Computed values

r2SCAN meta-GGA gives Al2CuNi3Ti2 (P3m1) a volume of the unit cell of 106.1 Å³ and a number of formula units Z of 1.

Stillinger-Weber (force field) predicts that ordered Zn0.8Hg0.2S (I-4m2) has a cell volume of 415.5 Å³ and a number of atoms in the cell of 20.

r²SCAN+rVV10 gives Pb2Cs3F9 (R3m) a volume of the unit cell (hexagonal axes, 42 atoms) of 853.4 Å³.

r2SCAN meta-GGA predicts that Co2ThH2 (P6/mmm) has a volume of the unit cell (Z = 1) of 55.40 Å³.